Calculated properties

We ran r2SCAN+U on the BiNiO₅As (001) surface [P1̄, No. 2] (terminated by a half-occupied layer of BiO over a half-occupied layer of BiO and O) and found that its lowest empty surface level below the bottom of the conduction band is 0.38 eV and its directionally averaged tensile surface stress is 1.1 N/m.